Calculated properties

According to DFT-r2SCAN, AuIr3Zn4 [I4/mmm, #139] (remark: metallic, and in good metals electrons carry most of the heat) has a bulk/shear modulus ratio of 2.89, a compressional wave velocity of 4.41 km s⁻¹, a transverse wave speed cT of 2.15 km s⁻¹, a mean sound velocity vm of 2.41 km s⁻¹, a Debye temperature (ΘD) of 299 K and a minimum phonon thermal conductivity of 0.84 W/m-K.
At the DFT-r2SCAN level, Gd2MgO2Se2 [P42/nmc] shows a basal-plane hole effective mass of 0.63 mₑ.